Calculations on VS$_{2}$ [Pa$\bar{3}$] with DFT (PBE) (remark: another spin order may be lower) yield a total spin moment of 2.99 μB per formula unit.